{"formula": "YRhIr2Ga4", "sg": "R-3m", "xc": "r2SCAN meta-GGA", "second-order elastic constant C11 [GPa]": 276, "second-order elastic constant C12 [GPa]": 128, "second-order elastic constant C13 [GPa]": 88.1, "second-order elastic constant C33 [GPa]": 166, "second-order elastic constant C44 [GPa]": 68.5, "second-order elastic constant C14 [GPa]": -32.9}
{"formula": "Na2ZrMo3O12", "sg": "C2/c", "xc": "r2SCAN meta-GGA", "second-order elastic constant C11 [GPa]": 105, "second-order elastic constant C12 [GPa]": 40.9, "second-order elastic constant C13 [GPa]": 19.5, "second-order elastic constant C22 [GPa]": 72.9, "second-order elastic constant C23 [GPa]": 43.2, "second-order elastic constant C33 [GPa]": 121}